DFT results

## MgIn2S4 (100) [Fd-3m] covered by SrTiO3 (100) [Pm-3m]
r2SCAN+rVV10 with HSE06 band edges results
valence band offset (SrTiO3 relative to MgIn2S4): 0.0949 eV
conduction band offset (SrTiO3 relative to MgIn2S4): 0.704 eV

## Ca4Bi2O (001) [I4/mmm] covered by GaPO4 (10-12) [P3_121]
r2SCAN+rVV10 with HSE06 band edges results
valence band offset (GaPO4 relative to Ca4Bi2O): -4.54 eV
conduction band offset (GaPO4 relative to Ca4Bi2O): 1.25 eV